DFT results

compound; symmetry; functional; remark; result
Mg₂CoCuN₂; #47; vdW-DF2; -; magnetic moment 0.00 μB/formula unit
MnPdS₂; #166; HSE06; other calculations of this phase find no net moment; total spin moment 3.02 μB per formula unit
K₃CrAs₂; #72; r2SCAN; -; total magnetic moment per formula unit 3.0 μB
LiAgF₆; #225; PBE; -; magnetic moment 0.00 μB/formula unit
Fe6SnGe; P4/mmm; GAM; -; magnetic moment 16.06 μB per formula unit
ThPt₅Sb; #166; r2SCAN; -; total magnetic moment 0.00 μB per formula unit
Hf₄InN; #10; r2SCAN; -; magnetic moment per formula unit 0.00 μB
beta-PbO; #57; HSE06+D3; -; total magnetization 0.00 μB per formula unit